Calculated properties

Task: estimate the HSE06 result for the W-vacancy pair (WIn–VGa) in IGZO (InGaZnO$_4$) in P2/m (ordered alloy) (remark: W_In–v_Ga(0) can rearrange into a lower defect; W_In–v_Ga can rearrange into a lower defect; W_In(+3) may not be converged; v_Ga can rearrange into a lower defect).
Answer: E$_{bind}$ (energy cost of separating the pair) for (W$_{In}$-Va$_{Ga}$) (q = 0) from W$_{In}$ (q = +3) + Va$_{Ga}$ (q = -3) 3.10 eV

Task: estimate the PBE0 result for the vacancy-vacancy pair (VHf–VO) in HZO (HfZrO$_4$) in Pc (ordered alloy) (remark: v_Hf can rearrange into a lower defect).
Answer: E$_{bind}$ (energy cost of separating the pair) for (Va$_{Hf}$-Va$_{O}$) (q = -2) from Va$_{Hf}$ (q = -4) + Va$_{O}$ (q = +2) 3.00 eV and E$_{bind}$ (energy cost of separating the pair) for (Va$_{Hf}$-Va$_{O}$) (q = -3) from Va$_{Hf}$ (q = -4) + Va$_{O}$ (q = +1) 1.73 eV